Computed values

C2H10N2O6P2Zn2 (P21/c, monoclinic) by r2SCAN+rVV10 shifted to the HSE06 gap -> onset of direct absorption at 1 per μm 7.28 eV, computed onset above band gap 0.18 eV, onset of direct absorption at 10 per μm 7.42 eV, direct absorption at 589 nm 0.00 per μm, efficiency of an ideal solar cell 0.5 μm thick by direct absorption 0.0 %
Sr2CdO2Cl2 (C2/m) by r2SCAN shifted to the HSE06 gap -> onset of direct absorption at 1 per μm 5.08 eV, computed onset above band gap 0.33 eV, onset of direct absorption at 10 per μm 5.86 eV, direct absorption at 589 nm 0.00 per μm, efficiency of an ideal solar cell 0.5 μm thick by direct absorption 0.0 %
Pr4(SeO3)2(SeO4)F6 (C2/c) by r2SCAN shifted to the HSE06 gap (remark: 4f levels left out) -> onset of direct absorption at 1 per μm 6.04 eV, computed onset above band gap 0.17 eV, onset of direct absorption at 10 per μm 6.66 eV, direct absorption at 589 nm 0.00 per μm, efficiency of an ideal solar cell 0.5 μm thick by direct absorption 0.0 %
Li3AlF6 (lithium aluminum hexafluoride) (Pna21, orthorhombic) by r2SCAN shifted to the HSE06 gap -> onset of direct absorption at 1 per μm 10.89 eV, computed onset above band gap 0.19 eV, onset of direct absorption at 10 per μm 11.27 eV, direct absorption at 589 nm 0.00 per μm, efficiency of an ideal solar cell 0.5 μm thick by direct absorption 0.0 %
Fr3IrF6 (C2/m, monoclinic) by r2SCAN shifted to the HSE06 gap -> onset of direct absorption at 1 per μm 5.73 eV, computed onset above band gap 1.72 eV, onset of direct absorption at 10 per μm 8.15 eV, direct absorption at 589 nm 0.00 per μm, efficiency of an ideal solar cell 0.5 μm thick by direct absorption 0.0 %
TlYVCl6 (P-31c) by r2SCAN+U+rVV10 shifted to the HSE06 gap -> onset of direct absorption at 1 per μm 4.08 eV, computed onset above band gap 0.06 eV, onset of direct absorption at 10 per μm 5.92 eV, direct absorption at 589 nm 0.00 per μm, efficiency of an ideal solar cell 0.5 μm thick by direct absorption 0.0 %
C8H34Co4N4O18P6 (P-1) by r2SCAN+rVV10 shifted to the HSE06 gap -> onset of direct absorption at 1 per μm 5.21 eV, computed onset above band gap 0.00 eV, onset of direct absorption at 10 per μm 7.91 eV, direct absorption at 589 nm 0.00 per μm, efficiency of an ideal solar cell 0.5 μm thick by direct absorption 0.0 %
Fr2OsO2F4 (C2/m, monoclinic) by r2SCAN shifted to the HSE06 gap -> onset of direct absorption at 1 per μm 3.33 eV, computed onset above band gap 0.17 eV, onset of direct absorption at 10 per μm 5.66 eV, direct absorption at 589 nm 0.00 per μm, efficiency of an ideal solar cell 0.5 μm thick by direct absorption 1.0 %
NaCuPO4 (P21/c, monoclinic) by r2SCAN shifted to the HSE06 gap -> onset of direct absorption at 1 per μm 3.84 eV, computed onset above band gap 0.10 eV, onset of direct absorption at 10 per μm 4.38 eV, direct absorption at 589 nm 0.00 per μm, efficiency of an ideal solar cell 0.5 μm thick by direct absorption 0.2 %
C9H8CuN4O3 (P-1) by r2SCAN+rVV10 shifted to the HSE06 gap -> onset of direct absorption at 1 per μm 3.43 eV, computed onset above band gap 0.13 eV, onset of direct absorption at 10 per μm 4.03 eV, direct absorption at 589 nm 0.00 per μm, efficiency of an ideal solar cell 0.5 μm thick by direct absorption 0.8 %
titanite (calcium titanosilicate) (C2/c, monoclinic) by r2SCAN shifted to the HSE06 gap -> onset of direct absorption at 1 per μm 4.79 eV, computed onset above band gap 0.10 eV, onset of direct absorption at 10 per μm 4.96 eV, direct absorption at 589 nm 0.00 per μm, efficiency of an ideal solar cell 0.5 μm thick by direct absorption 0.0 %
Cs2RbMn3Cl9 (R-3m, rhombohedral) by r2SCAN+U+rVV10 shifted to the HSE06 gap -> onset of direct absorption at 1 per μm 5.38 eV, computed onset above band gap 0.00 eV, onset of direct absorption at 10 per μm 5.75 eV, direct absorption at 589 nm 0.00 per μm, efficiency of an ideal solar cell 0.5 μm thick by direct absorption 0.0 %